Calculated properties

Within DFT (r2SCAN), Ba3Rh4Cu2 (C2/m) is found to have a fractional change in magnetic moment per fractional change in volume of 3.45 and a hydrostatic bulk modulus of 67.0 GPa.

Within r²SCAN+rVV10, C13H10Cl5NO (P-1) is found to have an electron effective mass me* (5° off the b-axis) of 2.4 m₀ and an electron effective mass at 6° from the a axis of 6.0 m₀.

A (110)-oriented slab of IrPtGe4 (~8 Å thick) was studied in optB88-vdW (remark: doubtful), where its N(E) within ~0.2 eV of EF equals 0.448 states/eV per atom.

Sc2HfAlN (P4/mmm) (in the Sc2TiAlN lattice) was studied in DFT-PBEsol, where its product of resistivity and electron mean free path along the c direction equals 15.59 10⁻¹⁶ Ω m².